{"formula": "GaSiIO6", "sg": "P312", "xc": "DFT (PBEsol)", "lowest optical phonon frequency at Γ (imaginary shown as negative) [cm⁻¹]": -32.02, "mean clamped-ion dielectric constant": 6.864, "polarization-averaged long-wavelength refractive index": 2.620, "linear birefringence (e-ray index minus o-ray index)": -0.221}
{"formula": "Ca4AsSbO", "sg": "I4mm", "case": "+1.6% equibiaxial strain in (100)", "xc": "DFT (LDA)", "lowest optical phonon frequency at Γ (imaginary shown as negative) [cm⁻¹]": 87.53}
{"formula": "SrTiPt2Ga", "sg": "I-4m2", "case": "-0.5% equibiaxial strain in (001)", "xc": "DFT (PBEsol)", "lowest optical phonon frequency at Γ (imaginary shown as negative) [cm⁻¹]": 95.48}
{"formula": "Ga2Al2P3Sb", "sg": "C2", "xc": "GFN1-xTB (tight binding)", "lowest optical phonon frequency at Γ (imaginary shown as negative) [cm⁻¹]": 71.55}
{"formula": "BaAgSi3", "sg": "I4mm", "xc": "DFT (PBEsol)", "lowest optical phonon frequency at Γ (imaginary shown as negative) [cm⁻¹]": 109.0, "phonon-limited in-plane resistivity ρab at 300 K [μΩ·cm]": 12.66, "ρph(300 K) along c [μΩ·cm]": 64.59, "dimensionless electron–phonon coupling λel-ph": 0.357, "mean free path of electrons at 300 K [nm]": 11.43}
{"formula": "ScFeO3", "sg": "R-3c", "xc": "MACE-MPA-0 (machine-learned potential)", "lowest optical phonon frequency at Γ (imaginary shown as negative) [cm⁻¹]": -227.4}
{"formula": "InAl3AsBi3", "sg": "R3m", "xc": "DFT (r2SCAN)", "lowest optical phonon frequency at Γ (imaginary shown as negative) [cm⁻¹]": 24.30}
{"formula": "LaNbO4", "sg": "I4_1/a", "case": "-3% [001] uniaxial strain", "xc": "DFT (r2SCAN)", "lowest optical phonon frequency at Γ (imaginary shown as negative) [cm⁻¹]": 94.45, "mean clamped-ion dielectric constant": 4.389, "polarization-averaged long-wavelength refractive index": 2.095, "linear birefringence (e-ray index minus o-ray index)": -0.059, "experiment": "unstrained LaNbO4 (fergusonite, C2/c): refractive index 2.187 (single crystal, greatest principal value)"}
{"formula": "Sr2PtSe", "sg": "R-3m", "xc": "PET-OMat-S+D3(BJ) (machine-learned potential)", "lowest optical phonon frequency at Γ (imaginary shown as negative) [cm⁻¹]": 80.69, "average κL at 300 K [W m⁻¹ K⁻¹]": 2.826, "in-plane (⊥ c) lattice thermal conductivity at 300 K [W m⁻¹ K⁻¹]": 2.686, "κL along the c axis at 300 K [W m⁻¹ K⁻¹]": 3.106, "mean κ_lat of the monoisotopic crystal at T = 300 K [W m⁻¹ K⁻¹]": 2.843}
{"formula": "Y2CN2O2", "sg": "P6_3/mmc", "case": "+1.5% [0001] uniaxial strain", "xc": "DFT (r2SCAN)", "lowest optical phonon frequency at Γ (imaginary shown as negative) [cm⁻¹]": 27.77, "mean clamped-ion dielectric constant": 3.795, "polarization-averaged long-wavelength refractive index": 1.948, "linear birefringence (e-ray index minus o-ray index)": 0.280}
{"formula": "In3AlN2As2", "sg": "R3m", "xc": "DFT (r2SCAN)", "lowest optical phonon frequency at Γ (imaginary shown as negative) [cm⁻¹]": 44.48}
{"formula": "MgHfN2", "sg": "R-3m", "case": "at 5 GPa", "xc": "DFT (r2SCAN)", "lowest optical phonon frequency at Γ (imaginary shown as negative) [cm⁻¹]": 174.1}
{"formula": "HgCd4Se4Te", "sg": "Imm2", "case": "lattice parameters set to HgZn4Se4Te values", "xc": "DFT (PBEsol)", "lowest optical phonon frequency at Γ (imaginary shown as negative) [cm⁻¹]": -42.09}
{"formula": "ScGeSe3", "sg": "Cmc2_1", "case": "+1% equibiaxial strain in (010)", "xc": "r2SCAN+rVV10", "lowest optical phonon frequency at Γ (imaginary shown as negative) [cm⁻¹]": 20.13}
{"formula": "Mg4ZnS2Te3", "sg": "R3m", "xc": "PET-MAD-S 1.6 (machine-learned potential)", "lowest optical phonon frequency at Γ (imaginary shown as negative) [cm⁻¹]": 31.32}
{"formula": "HfMoGe", "sg": "Pnma", "case": "uniaxial ε_[010] = +1.5%, ε⊥ = 0", "xc": "SevenNet-l3i5 (machine-learned potential)", "lowest optical phonon frequency at Γ (imaginary shown as negative) [cm⁻¹]": 67.90}
{"formula": "Ba2AgCu", "sg": "R3m", "case": "-1% equibiaxial strain in (11-20)", "xc": "DFT (r2SCAN)", "lowest optical phonon frequency at Γ (imaginary shown as negative) [cm⁻¹]": 44.84}
{"formula": "HgSb2Se2Cl2", "sg": "C2/m", "xc": "PET-OMAD-S+D3(BJ) (machine-learned potential)", "lowest optical phonon frequency at Γ (imaginary shown as negative) [cm⁻¹]": 27.42}
{"formula": "TiCu3", "sg": "Pmmn", "case": "-1% uniaxial strain along [100]", "xc": "DFT (r2SCAN)", "lowest optical phonon frequency at Γ (imaginary shown as negative) [cm⁻¹]": 117.5}
{"formula": "Mn3CdN", "sg": "Pm-3m", "xc": "hybrid DFT (HSE06)", "remark": "not the ground state", "lowest optical phonon frequency at Γ (imaginary shown as negative) [cm⁻¹]": 139.1}
{"formula": "CaYIr4", "sg": "F-43m", "xc": "DFT (PBEsol)", "lowest optical phonon frequency at Γ (imaginary shown as negative) [cm⁻¹]": 72.89}
{"formula": "ZrGe2O6", "sg": "P-31m", "case": "shear strain of +6.75% between the [11-20] and [0001] directions", "xc": "r2SCAN+D3(BJ)-ATM", "lowest optical phonon frequency at Γ (imaginary shown as negative) [cm⁻¹]": 152.7, "mean clamped-ion dielectric constant": 4.274, "polarization-averaged long-wavelength refractive index": 2.067}
{"formula": "MgCu2SnTeSe3", "sg": "Cm", "xc": "MACE-MPA-0 (machine-learned potential)", "lowest optical phonon frequency at Γ (imaginary shown as negative) [cm⁻¹]": 51.44}
{"formula": "Cu2GaPSe4", "sg": "I-42m", "xc": "PET-OMat-S (machine-learned potential)", "lowest optical phonon frequency at Γ (imaginary shown as negative) [cm⁻¹]": 47.86}
{"formula": "Y2SH4", "sg": "R-3m", "xc": "PET-OMat-S+D3(BJ) (machine-learned potential)", "lowest optical phonon frequency at Γ (imaginary shown as negative) [cm⁻¹]": 115.7}
{"formula": "LaYPtZn", "sg": "Amm2", "xc": "DFT (PBEsol)", "lowest optical phonon frequency at Γ (imaginary shown as negative) [cm⁻¹]": 65.74, "dimensionless electron–phonon coupling λel-ph": 0.574, "mean free path of electrons at 300 K [nm]": 2.900}
{"formula": "Li2CdSiSe4", "sg": "I-4", "xc": "PET-OMat-S+D3(BJ) (machine-learned potential)", "lowest optical phonon frequency at Γ (imaginary shown as negative) [cm⁻¹]": 55.55}
{"formula": "Ti3S2Se4", "sg": "P-3m1", "xc": "r2SCAN+D3(BJ)", "lowest optical phonon frequency at Γ (imaginary shown as negative) [cm⁻¹]": 26.34}
{"formula": "Ga2Se2Te", "sg": "I4_1md", "case": "-4.5% equibiaxial strain in (110)", "xc": "hybrid DFT (HSE06)", "lowest optical phonon frequency at Γ (imaginary shown as negative) [cm⁻¹]": 44.02}
{"formula": "Fe7Ga", "sg": "I4/mmm", "xc": "DFT (PBEsol)", "lowest optical phonon frequency at Γ (imaginary shown as negative) [cm⁻¹]": 152.9}
{"formula": "MgAuSb", "sg": "P63/mmc", "xc": "PET-OMat-S (machine-learned potential)", "lowest optical phonon frequency at Γ (imaginary shown as negative) [cm⁻¹]": -83.99}
{"formula": "HfTaN", "sg": "P3m1", "xc": "DFT (r2SCAN)", "lowest optical phonon frequency at Γ (imaginary shown as negative) [cm⁻¹]": 109.2, "phonon-limited in-plane resistivity ρab at 300 K [μΩ·cm]": 24.77, "ρph(300 K) along c [μΩ·cm]": 15.33, "dimensionless electron–phonon coupling λel-ph": 0.241, "mean free path of electrons at 300 K [nm]": 12.30}